PCl5 (#35) by r2SCAN+D4 -> magnetic moment per atom 0.00 μ_B/atom
K2Zn2AlAs3 (#156) by DFT-r2SCAN -> magnetic moment per atom 0.00 μ_B/atom